[r2SCAN meta-GGA] ScNi2Si2 (space group I4/mmm): cell volume V (10 atoms) = 137.0 Å³, volume per atom = 13.70 Å³